K2PbCuBr6 in Fm-3m, no. 225 by PET-OMat-S (machine-learned potential) -> lowest Γ-point phonon frequency excluding acoustic modes (imaginary reported as negative) -37.43 1/cm